Simulation summary

face-centered cubic Pd(111)/trigonal HfS2(0001) junction; r²SCAN+rVV10 (remark: this method failed a lab check: work of separation); W_sep 1.30 J/m2
ThTlAuSe3 [Cmcm]; r²SCAN; onset of the high-absorption region (α ≥ 10/μm) 2.459 eV; R at 589 nm 31.75 %; refractive index at a wavelength of 589 nm 3.575; extinction coefficient k at 589 nm 0.147; refractive index at a wavelength of 193 nm 1.877; extinction coefficient k at 193 nm 1.661
CrBON [Pmc21]; r²SCAN + spin-orbit coupling; Cr orbital magnetic moment (spin quantization axis along c) -0.013 Bohr magnetons
BaAuF6 [P-1]; r²SCAN; band gap pressure coefficient 2.6 meV/GPa; computed dE_g/d ln V -0.10 eV; computed V(∂Eg^dir/∂V) 0.04 eV; fractional change in magnetic moment per fractional change in volume -0.04; modulus of hydrostatic compression 40.2 GPa
AlGa3BSb5 [Imm2]; r²SCAN; theoretical density 5.328 g cm⁻³; avg. NN distance rNN 2.568 Å; a 4.202 Å; cell parameter along the b axis 4.212 Å; cell parameter along the c axis 30.14 Å; ⟨d⟩ from the Sb site to its 4 NNs 2.590 Å
SnCd2MgSe4 [Imm2]; mBEEF; electronic density of states near the Fermi level (within about 0.2 eV) 0.065 states/eV per atom
ordered Cs0.4K0.6H [C2/m]; r²SCAN+rVV10; nearest-neighbour K–H distance 2.61 Å; nearest-neighbour Cs–H distance 3.12 Å
Sn2Cu2AgAu2 [C2/m]; HSE06 (remark: doubtful: it includes the strain energy of another functional's geometry); enthalpy of formation 0.0 eV atom⁻¹
Ga4CuIr [I41/amd]; r²SCAN; L* (CIELAB colour) 82; CIELAB a* 8; CIE b* 10; CIE 1976 a,b chroma 13
a-Te-Ge-Sn (24 at.% Ge and 8 at.% Sn, balance Te); r²SCAN with HSE06's shift (remark: a learned potential made the glass; this method failed a lab check: Tauc gap, between like materials); computed Tauc band gap 0.387 eV
V2YGdO8 [I-4m2]; r²SCAN; Gd magnetic moment 6.87 Bohr magnetons
a-Al-Hf-Ti-O (cation ratio Al:Hf:Ti = 65:19:16); r²SCAN with HSE06's shift (remark: a learned potential made the glass); computed Tauc band gap 4.42 eV; refractive index (633 nm) 1.904